First-principles data

Compound, Symmetry, Method, Enthalpy of formation [eV per atom]
rhombohedral Ta4Sn3O13, R3, DFT-r2SCAN, -2.6
monoclinic ZnSr2BaTe4, P2/m, MS-PBEl, -1.3
monoclinic ZnSn2PbS4, P2/m, DFT (LDA), -0.6
orthorhombic ordered RhAs0.8P0.2, Pnma, r2SCAN+rVV10, -0.6